Simulation summary

Formula  Space group  Method  Remark  Result
Sb3Sc4Se  Cmmm  r²SCAN  -  cell volume V (16 atoms) 387.2 Å³
AgAu3  Cmmm  HSE06  -  cell volume V (8 atoms) 140.4 Å³; volume per atom 17.55 Å³
In2Ga2Se3Te  Cm  LDA  -  cell volume V (16 atoms) 431.7 Å³
NTiW  P31m  PBEsol  -  cell volume V 106.6 Å³; number of atoms in the cell 9
CdSnSe2  P4/mmm  BEEF-vdW  -  cell volume V (Z = 1) 105.8 Å³
AlC4Sc3  Immm  PBEsol  -  cell volume V (Z = 2) 181.1 Å³; volume per atom 11.32 Å³
InS  R3m  PBE+D3(BJ)  -  cell volume V (hexagonal axes, Z = 6) 311.4 Å³
BaNNbO2  P4mm  HSE06  -  cell volume V 72.86 Å³; number of formula units Z 1; volume per atom 14.57 Å³
SiSSe  P21/c  r2SCAN+D3(BJ)  -  cell volume V (12 atoms) 298.7 Å³
Co3Mn  Fm-3m  r²SCAN  -  cell volume V (16 atoms) 184.2 Å³
AgBr4Cu2K  I222  PET-OMat-S (machine-learned potential)  -  cell volume V 489.4 Å³; number of atoms in the cell 16
CCs2Hf2P2  I4/mmm  r2SCAN+rVV10  -  cell volume V (14 atoms) 358.4 Å³
hcp Ag  P63/mmc  PBEsol  -  cell volume V 33.30 Å³; number of atoms in the cell 2
KYGe2Cl8  P-1  r2SCAN+rVV10  -  cell volume V 346.8 Å³; number of formula units Z 1
BiHgOSe  C2  TM  doubtful  cell volume V (16 atoms) 340.9 Å³; volume per atom 21.31 Å³
CGeSi6  Cm  PBE  -  cell volume V 290.4 Å³; number of atoms in the cell 16
La2Mn2O3Te2  I4/mmm  MACE-MPA-0 (machine-learned potential)  -  cell volume V 366.2 Å³; number of atoms in the cell 18
CuIrO6Sr2  I4/m  r²SCAN  -  cell volume V 245.2 Å³; number of formula units Z 2; volume per atom 12.26 Å³
Pb3STe4Zn2  Cm  PET-MAD-S 1.6 (machine-learned potential)  -  cell volume V 708.6 Å³; number of atoms in the cell 20; volume per atom 35.43 Å³
Ga2SSb2SeTe4  P2/m  rVV10  -  cell volume V 289.9 Å³; number of formula units Z 1
CaGePPdRh  C2  BEEF-vdW  -  cell volume V (10 atoms) 177.9 Å³
PtS4Zr  P2/m  r2SCAN+D3(BJ)  -  cell volume V 123.8 Å³; number of formula units Z 1
TmIr2Zn4  P42/mnm  r²SCAN  -  cell volume V 226.9 Å³; number of formula units Z 2
Ag2PbS3  Cmc21  PBEsol  -  cell volume V 588.7 Å³; number of atoms in the cell 24; volume per atom 24.53 Å³
BaCu2GeS4  I222  r²SCAN  -  cell volume V 367.2 Å³; number of atoms in the cell 16
Sn4N4At3Br  Fmm2  vdW-DF2  -  cell volume V (Z = 4) 1327 Å³
LuOBr  Pnma  r2SCAN+rVV10  -  cell volume V (12 atoms) 225.7 Å³; volume per atom 18.81 Å³
NiSb2Te5  P3  r2SCAN+rVV10  -  cell volume V (Z = 10) 2370 Å³; volume per atom 29.63 Å³
ordered Cs0.5Na0.5MgP  P4mm  PBEsol+D3(BJ)  -  cell volume V (6 atoms) 148.4 Å³; volume per atom 24.73 Å³
PtAg3  R-3m  r²SCAN  -  cell volume V (hexagonal axes, 12 atoms) 198.4 Å³; volume per atom 16.53 Å³
AuCo2Nb2  P4/mbm  r²SCAN  -  cell volume V (Z = 2) 147.5 Å³
ordered Mg0.25Cd0.25Zn0.5O  P3m1  SevenNet-l3i5 (machine-learned potential)  -  cell volume V 107.6 Å³; number of atoms in the cell 8; volume per atom 13.46 Å³